{"compound": "Y5Os2O12", "space_group": "C2/m", "method": "r2SCAN shifted to the HSE06 gap", "direct optical absorption onset E_onset at 10 μm⁻¹ [eV]": 1.88, "limiting efficiency of a 0.5-micrometre-thick solar cell based on the direct absorption spectrum [%]": 19.5}
{"compound": "Cs2RbIrCl6", "space_group": "Fm-3m, No. 225", "method": "r2SCAN+rVV10 shifted to the HSE06 gap", "direct optical absorption onset E_onset at 10 μm⁻¹ [eV]": 5.90, "589 nm absorption coefficient due to k-conserving transitions [per μm]": 0.00, "limiting efficiency of a 0.5-micrometre-thick solar cell based on the direct absorption spectrum [%]": 0.0}
{"compound": "Sr2LuUO6", "space_group": "Fm-3m, No. 225", "method": "r2SCAN+U shifted to the HSE06 gap", "direct optical absorption onset E_onset at 10 μm⁻¹ [eV]": 5.36, "589 nm absorption coefficient due to k-conserving transitions [per μm]": 0.00, "limiting efficiency of a 0.5-micrometre-thick solar cell based on the direct absorption spectrum [%]": 0.0}
{"compound": "SrMoO3", "space_group": "Ibam, No. 72", "method": "r2SCAN+U shifted to the HSE06 gap", "direct optical absorption onset E_onset at 10 μm⁻¹ [eV]": 1.69, "limiting efficiency of a 0.5-micrometre-thick solar cell based on the direct absorption spectrum [%]": 21.1}
{"compound": "Na6SnI8", "space_group": "Fm-3m, No. 225", "method": "r2SCAN+rVV10 shifted to the HSE06 gap", "direct optical absorption onset E_onset at 10 μm⁻¹ [eV]": 3.67, "589 nm absorption coefficient due to k-conserving transitions [per μm]": 0.00, "limiting efficiency of a 0.5-micrometre-thick solar cell based on the direct absorption spectrum [%]": 0.9}
{"compound": "Na6O(PO4)Br", "space_group": "F-43m, No. 216", "method": "r2SCAN shifted to the HSE06 gap", "direct optical absorption onset E_onset at 10 μm⁻¹ [eV]": 6.36, "589 nm absorption coefficient due to k-conserving transitions [per μm]": 0.00, "limiting efficiency of a 0.5-micrometre-thick solar cell based on the direct absorption spectrum [%]": 0.0}
{"compound": "Li3La2NpSe6", "space_group": "C2/m", "method": "r2SCAN+rVV10 shifted to the HSE06 gap", "direct optical absorption onset E_onset at 10 μm⁻¹ [eV]": 2.66, "limiting efficiency of a 0.5-micrometre-thick solar cell based on the direct absorption spectrum [%]": 17.7}
{"compound": "Ni4TiGeO8", "space_group": "F-43m, No. 216", "method": "r2SCAN+U shifted to the HSE06 gap", "direct optical absorption onset E_onset at 10 μm⁻¹ [eV]": 4.80, "589 nm absorption coefficient due to k-conserving transitions [per μm]": 0.00, "limiting efficiency of a 0.5-micrometre-thick solar cell based on the direct absorption spectrum [%]": 0.0}